DFT results

Formula & Symmetry & Theory & Remark & Formation energy from the elements [eV per atom] \\
\hline
Sr6AgPt & P3, no. 143 & r²SCAN & - & -0.35 \\
AgTe5 & Cmcm, no. 63 & r2SCAN+D4 & - & 0.01 \\
NbCo2Ir & P4/mmm, no. 123 & r²SCAN & - & -0.24 \\
Ta2WMoP4 & P-6m2, no. 187 & SevenNet-0 (machine-learned potential) & - & -0.71 \\
Al2GeO5 & C2/c, no. 15 & r²SCAN & - & -2.73 \\
CsRbMgSe2 & I-4m2, no. 119 & HSE & - & -0.91 \\
MgNi11 & C2/m, no. 12 & r²SCAN & - & 0.00 \\
NiPdSn8 & C222, no. 21 & GGA-PBEsol & - & -0.23 \\
KCu2VS4 & Ama2, no. 40 & r²SCAN & - & -0.97 \\
BaCuSi2 & R-3m, no. 166 & HSE & doubtful: it includes the strain energy of another functional's geometry & -0.23 \\
Sr4Bi2O & I4mm, no. 107 & r2SCAN+rVV10 & - & -1.74 \\
Gd3AlP3 & Cmce, no. 64 & PBE+U & - & -1.07 \\
Bi2CF2 & P-3m1, no. 164 & rVV10 & - & -0.69 \\
Cs6Ho21Te34Cl & C2/m & r2SCAN+rVV10 & - & -1.70 \\
SrY2H8 & P4/mmm & PET-OMAD-S (machine-learned potential) & - & -0.44 \\
Mg4SnGe & R-3m & r²SCAN & - & -0.29 \\